Compound; Space group; Method; Remark; Result
ThGa2; I41/amd; r²SCAN + SOC; The undoped crystal's own electrons and holes change the coefficient by 10 μV/K or more up to 10²⁰ per cm³ at 300 K, up to 10²⁰ at 600 K and up to 10²¹ at 900 K, and the second set's often at heavier doping and lower temperature too. Those values hang on the overlap, and on giving electrons and holes the same relaxation time. r2SCAN can close a real gap. HSE06 gives these bands no gap; "undoped conductivity over relaxation time (a, 300 K) 30 ×10¹⁸ per Ω m s; undoped conductivity over relaxation time (a, 600 K) 60 ×10¹⁸ per Ω m s; undoped conductivity over relaxation time (a, 900 K) 90 ×10¹⁸ per Ω m s; undoped conductivity over relaxation time (c, 300 K) 26 ×10¹⁸ per Ω m s; undoped conductivity over relaxation time (c, 600 K) 49 ×10¹⁸ per Ω m s; undoped conductivity over relaxation time (c, 900 K) 73 ×10¹⁸ per Ω m s"
triclinic Ba2Sn8Sb; #2; r2SCAN; -; "states at the Fermi level per eV per atom of its element (Ba 5d) 0.35; states at the Fermi level per eV per atom of its element (Sn 5s) 0.072; states at the Fermi level per eV per atom of its element (Sn 5p) 0.34; states at the Fermi level per eV per atom of its element (Sb 5s) 0.038; states at the Fermi level per eV per atom of its element (Sb 5p) 0.44"
cubic Cs2NaNbI6; #225; r²SCAN+rVV10; -; "energy above hull 42 meV/atom; cohesive energy 3.06 eV/atom; density 4.59 g/cm³; formation energy with spin-orbit coupling -1.223 eV/atom"
tetragonal NbPt9Cu2; #123; r2SCAN; -; "reflectance (450 nm) 64 %; reflectance (550 nm) 69 %; reflectance (633 nm) 70 %; reflectance (650 nm) 70 %"